Calculated properties

Sr3Te2Se (P-3m1), at 600 K by r²SCAN+rVV10 => upper cut-off frequency enclosing 50% of the integrated spectral thermal conductivity κ(ω) for 100 nm grains 62 1/cm, upper cut-off frequency enclosing 90% of the integrated spectral thermal conductivity κ(ω) for 100 nm grains 107 1/cm